Nb2CSi [P6_3/mmc, hexagonal] was studied in DFT (PBEsol), where its unit cell volume equals 109.1 Å³ and its number of atoms in the cell equals 8.